Simulation summary

CuInSSe (Cc, no. 9)
functional: r²SCAN
elastic constant (C44): 36.8 GPa
elastic constant (C55): 36.9 GPa
elastic constant (C66): 15.1 GPa
elastic constant (C15): 0.2 GPa
elastic constant (C25): -1.4 GPa
elastic constant (C35): -1.4 GPa

F<sub>9</sub>O<sub>3</sub>V<sub>4</sub> (P1, no. 1)
functional: r²SCAN+U
elastic constant (C24): -11.0 GPa
elastic constant (C25): 1.2 GPa
elastic constant (C26): 2.9 GPa
elastic constant (C34): 3.4 GPa
elastic constant (C35): 2.9 GPa
elastic constant (C36): 1.1 GPa

BaCu<sub>2</sub>Te<sub>2</sub> (Pnma, no. 62)
functional: r²SCAN+rVV10
elastic constant (C11): 73.3 GPa
elastic constant (C12): 37.8 GPa
elastic constant (C13): 41.7 GPa
elastic constant (C22): 97.4 GPa
elastic constant (C23): 34.8 GPa
elastic constant (C33): 101 GPa

NbP2Se6 (P1)
functional: r²SCAN+rVV10
elastic constant (C11): 63.1 GPa
elastic constant (C12): 20.5 GPa
elastic constant (C13): 2.8 GPa
elastic constant (C22): 62.6 GPa
elastic constant (C23): 3.5 GPa
elastic constant (C33): 26.4 GPa